When the H interstitial (H_i) in BiTa7O19 in P-6c2 is calculated with r2SCAN with HSE06 band edges, the trap level E_t − E_v (+1/-1) is 3.64 eV and the trap depth E_c − E_t (+1/-1) is 0.78 eV.
We ran r²SCAN on CaPdSb in Pnma and found that its ε_2 at 0.5 eV excluding the intraband (Drude) term is 28, its ε_2 at 0.75 eV excluding the intraband (Drude) term is 22, its ε_2 at 1 eV excluding the intraband (Drude) term is 13, its ε_2 at 1.25 eV excluding the intraband (Drude) term is 7.1, its ε_2 at 1.5 eV excluding the intraband (Drude) term is 5.0 and its ε_2 at 2 eV excluding the intraband (Drude) term is 5.4.
We ran r²SCAN on V12Zn3Ge in Pmmm and found that its mean Bader effective charge Q_B of V is 0.39 e, its mean Bader effective charge Q_B of Zn is -1.09 e and its mean Bader effective charge Q_B of Ge is -1.45 e.
We ran r²SCAN on Ca5PdPt2 in I4/mcm and found that its bulk modulus is 46 GPa.
We ran r2SCAN+U on ZnVP2O7 in P-1 and found that its DOS effective mass m_d* of the conduction band is 0.33 m_0, its N_C (300 K) is 4.8e+18 cm⁻³, its energy difference from the first conduction band to the next with the same spin is 1.53 eV, its energy of the opposite-spin conduction band minimum above the CBM is 0.10 eV, its valence-band hole effective mass is 29 m_0 and its hole density-of-states effective mass is 14 m_0.
When GaAl3Sb4 in Pmm2 is calculated with GGA-PBEsol (remark: doubtful), the static ε_r is 15.
When NaNiInCl6 in P-31c is calculated with r2SCAN+U, the average volume per atom is 24 Å^3/atom.
We ran r2SCAN+rVV10 on the Ti5Si4(100) (P41212)/Sc5Si3(0001) (P63/mcm) interface and found that its work of separation W_sep is 2.95 J/m², its smallest cross-interface atomic separation is 2.46 Å and its ΔΦ (film relative to the substrate) is 1.35 eV.
When V2CrMn in P4/mmm is calculated with r²SCAN, the Drude plasma energy ħΩ_p is 5.13 eV, the Fermi velocity v_F (rms) is 4.84 ×10⁵ m/s, the electrical resistivity times electron MFP is 10.3 ×10⁻¹⁶ Ω m², the minimum plasma frequency is 5.07 eV, the maximum plasma frequency is 5.26 eV and the product of bulk resistivity and mean free path (ρ_0λ) along the optimal axis is 10.3 ×10⁻¹⁶ Ω m².
When Mg4PdGa in F-43m is calculated with r²SCAN, the magnetization M is 0.0 μ_B/atom.
We ran GGA-PBEsol on ZrTi3N4 in Pmmm and found that its resistivity ρ at 300 K is 20 μΩ-cm.
We ran r²SCAN on Sr2Ag2Sn3 in Cmcm and found that its 400–700 nm absorption cross section per volume of a sphere in water in the small-particle limit is 13 μm²/μm³ and its 700–1350 nm absorption cross section per volume of a sphere in water in the small-particle limit is 8.0 μm²/μm³.
When LaRhZnGe2 in I-4m2 is calculated with HSE, the calculated E_gap is 0.0 eV.
When a Hf-on-Si antisite defect (Hf_Si) in Na2HfSi2O7 in P-1 (Wyckoff position 2i (0.19, 0.56, 0.66)) is calculated with r2SCAN with HSE06 band edges, the emission bandwidth at room temperature for electron capture by a center of charge +1 is 0.80 eV.
We ran PET-OMat-S (machine-learned potential) on Sc2HfN in Immm (biaxially strained by -2.4% in the (001) plane) and found that its minimum optical phonon frequency ω_min at the Γ point (imaginary modes negative) is 160.5 cm-1.
We ran r2SCAN+rVV10 with HSE06 band edges on interstitial Te in Mg3CdTe4 in P-4m2 and found that its zero-phonon line for electron capture in charge state +1 is 2.41 eV, its Franck-Condon shift d_FC for capture of an electron by a center of charge +1 is 0.23 eV, its average phonon energy ⟨ħω⟩ for electron trapping at a defect of charge +1 is 24 meV, its Huang–Rhys factor (lower bound) for electron capture in the +1 charge state is 9.2, its classical electron capture barrier ΔE_b (initial charge +1) is 5.28 eV and its PL band maximum ħω_max for radiative capture of a CBM electron in charge state +1 is 2.18 eV.